FeCo4Ni8 in C2/m, at 8 GPa by HSE => near-Fermi-level density of states (DOS, window half-width ≈ 0.4 eV) 0.335 states/eV per atom, electron spin polarization in an energy window around EF -39.92 %, maximum spin magnetic moment on a single atom 3.269 μ_B
monoclinic Mo₂Nb₂S₇Se in Pm by HSE06+D3(BJ) => near-Fermi-level density of states (DOS, window half-width ≈ 0.4 eV) 0.350 states/eV per atom
monoclinic ZrGaN₂ in C2/m by rSCAN => near-Fermi-level density of states (DOS, window half-width ≈ 0.4 eV) 0.238 states/eV per atom
orthorhombic PtRuV₂ in Pmmm, 4/4 SL by SCAN+rVV10 => near-Fermi-level density of states (DOS, window half-width ≈ 0.4 eV) 1.020 states/eV per atom